Calculated properties

r2SCAN+U predicts that orthorhombic YMnO3 (Pnma) has a m(Mn) of 3.35 Bohr magnetons. Experiment gives it an ordered moment of 3.1 μB (orthorhombic, for Mn, helical magnetic structure, neutron diffraction).
r2SCAN+rVV10 predicts that Br5 I2 Ta1 (I4mm) has a m(I) of 0.19 Bohr magnetons.
DFT (r2SCAN) predicts that Fe3 Ni4 Zn1 (Pmmm) has a m(Zn) of -0.05 Bohr magnetons.
DFT (r2SCAN) predicts that Ir1 O6 Sr2 Zr1 (I4/m) has a m(Ir) of 0.46 Bohr magnetons.
r2SCAN+U gives MgCm2VO6 (C2/m) a m(V) of 0.78 Bohr magnetons.
DFT (r2SCAN) gives Ba3 Ce2 N6 Np1 (C2/m) a m(Ce) of 0.42 Bohr magnetons and a m(Np) of 1.23 Bohr magnetons.
r2SCAN+rVV10 gives K8 O6 Pu1 (R-3) a m(Pu) of 2.18 Bohr magnetons and a m(O) of -0.08 Bohr magnetons.
DFT (r2SCAN) gives Bi2 Cd1 Np1 O8 (Cmmm) a m(Np) of 1.05 Bohr magnetons.
DFT (r2SCAN) gives NiRh (C2/m) a m(Ni) of 0.98 Bohr magnetons and a m(Rh) of 0.78 Bohr magnetons.
DFT (r2SCAN) predicts that N6 Np1 U2 (C2/m) has a m(U) of 0.05 Bohr magnetons and a m(Np) of 1.07 Bohr magnetons.
DFT (r2SCAN) predicts that Co1 Ge3 Ni12 (P4/mmm) has a m(Co) of 2.14 Bohr magnetons.
DFT (r2SCAN) gives Cr1 Ir1 Ru2 (P4/mmm) a m(Cr) of 2.57 Bohr magnetons, a m(Ru) of -0.79 Bohr magnetons and a m(Ir) of -0.31 Bohr magnetons.